Calculated properties

| formula | symmetry | functional | result |
|---|---|---|---|
| BiGaO4 | Cmmm | r2SCAN | electric field gradient asymmetry η at the bismuth nucleus 0.99; absolute value of eQV_zz/h at the bismuth nucleus 219 MHz; highest Bi NQR frequency 33.4 MHz; principal component of the electric field gradient at the gallium site 3.69 ×10²¹ V/m²; electric field gradient asymmetry η at the gallium nucleus 0.51 |
| Au5Al2Sn2 intermetallic | P-1 | r2SCAN | Bader volume averaged over Au sites 26.5 Å³; Bader volume averaged over Al sites 7.4 Å³; Bader volume averaged over Sn sites 20.9 Å³ |